First-principles data

| formula | space group | system | method | remark | result |
|---|---|---|---|---|---|
| PtSm2BaO5 | #127 | N replacing O, Wyck. 8k, x/a = 0.36, y/b = 0.86, z/c = 0.26 | HSE06 hybrid DFT | 4f levels left out | (+/0) CTL above the VBM 0.91 eV; (+/0) CTL below the CBM 2.99 eV; (0/−) CTL above the VBM 1.51 eV; (0/−) CTL below the CBM 2.38 eV |
| NbBa2O4 | #139 | - | r2SCAN meta-GGA | - | average surface energy γ_avg of the Wulff particle 0.71 J/m2; Wulff area ratio A_{hkl}/A_total for the dominant form 43 %; degree of flatness of the equilibrium particle shape 1.59; Wulff shape elongation 1; Wadell sphericity of the Wulff polyhedron 0.85; ΔE_f (5 nm particle) -2.921 eV atom⁻¹ |